DFT results

TiHfAsP (P$\bar{6}$m2) by r2SCAN -> ε″ (interband, 0.5 eV) 51, ε″ (interband, 0.75 eV) 43, ε″ (interband, 1 eV) 36, ε″ (interband, 1.25 eV) 29, ε″ (interband, 1.5 eV) 21, ε″ (interband, 2 eV) 20
AlInSb$_{2}$ (I$\bar{4}$2d), Ce replacing In, in the growth environment that most promotes this defect by r2SCAN+rVV10 with HSE06 band edges -> ΔE$_{f}$(q = +1) with the Fermi energy at the VBM 2.24 eV, ΔE$_{f}$(q = 0) with the Fermi energy at the VBM 2.24 eV, ΔE$_{f}$(q = -2) with the Fermi energy at the VBM 5.29 eV, ΔE$_{f}$(q = -3) with the Fermi energy at the VBM 7.16 eV